monoclinic Pt2NiZn in C2/m | PET-OMat-S (machine-learned potential) | cell volume (Z = 2): 112.6 Å³ | volume per atom: 14.07 Å³
L11 PdAg in R-3m | r²SCAN+rVV10 | unit cell volume (hexagonal axes, Z = 3): 94.08 Å³
orthorhombic Pt4Ge5 in Pmn2_1 | r²SCAN | unit cell volume: 617.4 Å³ | number of formula units Z: 4
cubic BaSrNb2O6 in Fm-3m | MACE-MPA-0 (machine-learned potential) | cell volume V: 557.4 Å³ | number of atoms in the cell: 40
Ge4S3Se in Cmmm | PBE | unit cell volume: 333.7 Å³ | number of atoms in the cell: 16 | volume per atom: 20.86 Å³
Sr2CaSe3 in P-3m1 | r²SCAN | unit cell volume: 176.0 Å³ | number of formula units Z: 1 | volume per atom: 29.34 Å³
monoclinic Sn3Ge7 in Cm | PET-MAD-S 1.6 (machine-learned potential) | unit cell volume (20 atoms): 530.6 Å³
trigonal Na15LiRh8F48 in P3 | r²SCAN | cell volume V: 931.0 Å³ | number of atoms in the cell: 72
monoclinic Cs2CO3 in P2_1/c | BEEF-vdW | unit-cell volume: 550.8 Å³ | number of formula units Z: 4 | volume per atom: 22.95 Å³
Ti2Ir in Fd-3m | PET-OMAD-S (machine-learned potential) | cell volume V: 1537 Å³ | number of atoms in the cell: 96
cubic Sr2HfZrO6 in Fm-3m | r²SCAN | conventional cell volume (40 atoms): 564.8 Å³
tetragonal BaTa2O5F2 in I4/mmm | r²SCAN+rVV10 | cell volume V (Z = 2): 258.0 Å³ | volume per atom: 12.90 Å³
Al6P5As in C222 | BEEF-vdW | cell volume V (Z = 2): 510.7 Å³
clinohedrite (CaZnSiO4·H2O) | r²SCAN+rVV10 | cell volume V (Z = 4): 422.4 Å³ | volume per atom: 10.56 Å³
orthorhombic KBaNiO3 in Cmce | PBE+U | conventional cell volume (48 atoms): 852.5 Å³
chalcopyrite ZnSnAs2 in I-42d | PBEsol | unit cell volume (Z = 4): 400.3 Å³ | volume per atom: 25.02 Å³
tetragonal Zr2PdZn2 in P4/mbm | MACE-MPA-0 (machine-learned potential) (remark: doubtful: it relaxed to a cell whose proportions differ from the given one's by over 8%) | unit cell volume (Z = 2): 181.6 Å³
TeAsBr in P21/m | r²SCAN+D3(BJ) | volume of the conventional unit cell (Z = 2): 176.7 Å³ | volume per atom: 29.45 Å³
triclinic ZrSnGeSiO8 in P-1 | PBEsol | cell volume: 124.7 Å³ | number of atoms in the cell: 12 | volume per atom: 10.39 Å³
tetragonal Pt2BeZn in P4/mmm | PBE | unit cell volume (Z = 1): 52.40 Å³
trigonal BaHgO2 in P-31m | HSEsol | cell volume V: 249.1 Å³ | number of atoms in the cell: 12 | volume per atom: 20.76 Å³
orthorhombic MgMnSeS in Pmm2 | r²SCAN | conventional cell volume: 95.04 Å³ | number of formula units Z: 1 | volume per atom: 23.76 Å³
IrRhNi2Al4 in P4/mmm | PET-OMat-S (machine-learned potential) | cell volume (8 atoms): 102.9 Å³
tetragonal Al2CO in P-4m2 | PET-OMAD-S (machine-learned potential) | cell volume V (4 atoms): 44.20 Å³
wurtzite MgTe in P6_3mc | PBE+D3(BJ) | conventional cell volume (Z = 2): 131.9 Å³ | volume per atom: 32.96 Å³
Sr2AlBiO6 in I4/m | HSE06 | unit cell volume: 249.0 Å³ | number of atoms in the cell: 20
Mn2Fe in C2/m | SevenNet-0 (machine-learned potential) | cell volume V (Z = 4): 128.4 Å³ | volume per atom: 10.70 Å³
orthorhombic TiTaW2 in Pmmm | HSE06 | unit cell volume (Z = 1): 65.41 Å³ | volume per atom: 16.35 Å³
monoclinic BaHfAs2 in C2/m | r²SCAN | volume of the unit cell: 212.8 Å³ | number of atoms in the cell: 8 | volume per atom: 26.61 Å³
orthorhombic Mg3HgSe4 in Cmmm | vdW-DF3-opt2 | volume of the conventional unit cell: 345.8 Å³ | number of formula units Z: 2
rhombohedral Mo2GaC in R3m | r²SCAN | conventional cell volume (hexagonal axes, Z = 3): 158.1 Å³
monoclinic Ga2SeSTe in Cc | HSE06 | unit cell volume: 555.3 Å³ | number of formula units Z: 4